DFT results

crystal & space group & case & method & remark & heat of solution of the dopant [eV] & heat of solution of the dopant at saturation [eV] & change of volume by one atom of the dopant [Å³] & binding energy of the dopant with a vacancy [eV] \\
\hline
Ni$_{11}$Ir$_{24}$Sb & No. 47 & single antimony impurity atom & DFT (r2SCAN) & with the Sb on Ir & 0.52 & 1.17 & 5.1 & 0.28 \\
OsAl$_{31}$ & No. 221 & single osmium impurity atom & DFT (r2SCAN) & - & -1.31 & 0.82 & -7.9 & -0.06 \\